crystal & symmetry & method & calculated energy gap of the photodiode's absorbing layer [eV] \\
\hline
Na2ZnSiO4 & Pc & HSE06, without spin-orbit coupling & 5.11 \\